Calculated properties

Calculations on LiZr2RhIrCuSn2 (R3m) (temperature: 600, carriers: holes, doping: 19) with r²SCAN yield a second-best-axis μ_p at 600 K computed with AMSET of 13 cm2/V·s, a Fröhlich scattering fraction for holes in the impurity-free crystal at 600 K of 91 %, a Fröhlich scattering rate for holes in the pristine material at 600 K of 105.7 per ps, a hole mobility at p = 10¹⁹ cm⁻³ and 600 K (AMSET) of 12 cm2/V·s, an electrical conductivity σ computed with AMSET for 10¹⁹ cm⁻³ hole doping at 600 K of 19 S/cm and a doping-optimised p-type AMSET power factor along the most favourable axis at 600 K of 76.9 μW/(cm K²).